DFT results

hybrid DFT (HSE06) run on Ni2CuSi (I4/mmm) finished: cell volume (Z = 2) = 86.34 Å³, volume per atom = 10.79 Å³
BEEF-vdW run on Ti2S2SeTe (P3m1, #156) finished: conventional cell volume (6 atoms) = 139.8 Å³